DFT results

Calculations on PdZn (C2/m) with r2SCAN yield an absorption of a small sphere in water (400 to 700 nm) of 24 μm²/μm³ and an absorption of a small sphere in water (700 to 1350 nm) of 4.8 μm²/μm³.

Calculations on Na2AcNpO6 (P21/c) with r2SCAN yield a volume of 15.1 Å³/atom.

With r2SCAN+rVV10 with HSE06 band edges, we obtain for orthorhombic Ge2ON2 (110) grown on hexagonal MoS2 (0001) a valence offset (film less substrate) of -1.59 eV and a conduction offset (film less substrate) of 1.42 eV.

Calculations on V2Mn3Al3 (Immm) with r2SCAN yield an electrons per atom (filled shells, V 3d) of 4.0, a band centre from the Fermi level (filled shells, V 3d) of -1.68 eV, an electrons per atom (filled shells, Mn 3d) of 5.8, a band centre from the Fermi level (filled shells, Mn 3d) of -2.69 eV, an electrons per atom (filled shells, Al 3p) of 2.5 and a band centre from the Fermi level (filled shells, Al 3p) of -3.61 eV.

With r2SCAN+rVV10, we obtain for tribarium diantimonide (P-3m1) a rms displacement along one axis at 0 K (Ba) of 0.046 Å and a rms displacement along one axis at 0 K (Sb) of 0.043 Å.

With r2SCAN, we obtain for BaMgCO3F2 (P63/m) a density of 4.324 g/cm³, a mean distance to the nearest neighbour of 1.721 Å, a lattice constant a of 4.855 Å, a lattice constant c of 9.769 Å and a mean distance from the Mg site to its 5 nearest neighbours of 2.008 Å.

Calculations on TiVN (P4/nmm) with r2SCAN+rVV10 yield a volume of 10.9 Å³/atom.

Calculations on CH2ClI (Pna21) with r2SCAN+rVV10 yield a calculated least direct gap of 3.83 eV and a calculated band gap with spin-orbit coupling of 3.56 eV.

With r2SCAN, we obtain for Li2AcInO4 (I-42m) an electrons per atom (filled shells, Ac 5f) of 0.5, a band centre from the valence band top (filled shells, Ac 5f) of -1.55 eV, an electrons per atom (filled shells, O 2p) of 5.0 and a band centre from the valence band top (filled shells, O 2p) of -1.28 eV.

With r2SCAN, we obtain for Mg2Ga4Sn (P-1) a states at Fermi level with spin-orbit coupling of 0.28 per eV per atom.

Calculations on Y2Rh3GaSi4 (P-4m2) with r2SCAN yield a reflectance (450 nm) of 43 %, a reflectance (550 nm) of 40 %, a reflectance (633 nm) of 51 % and a reflectance (650 nm) of 52 %.

Calculations on CaY5In4 (P4/mmm) with r2SCAN yield a volume of 28.8 Å³/atom.

With HSE06, we obtain for CaAg2SiS4 (I222) an electronic permittivity of 5.57, a refractive index of 2.36, a birefringence of 0.216, a reflectance below the gap of 0.164 and an electronic polarisability of 24.5 Å³ per formula unit.

Calculations on 27R-carborundum (R3m) with r2SCANh yield a net moment of 0.00 μB/atom.

With PBEsol, we obtain for Nb6PtGe (Pm-3) a density of states within about 0.4 eV of the Fermi level of 1.190 states/eV per atom.

With r2SCAN, we obtain for Na6Au2Ga (R-3m) a plasma frequency of 3.97 eV, a rms Fermi velocity of 5.79 ×10⁵ m/s, a resistivity times mean free path of 20.0 ×10⁻¹⁶ Ω m², a lowest plasma frequency of 3.65 eV, a highest plasma frequency of 4.54 eV and a resistivity times mean free path along best axis of 17.5 ×10⁻¹⁶ Ω m².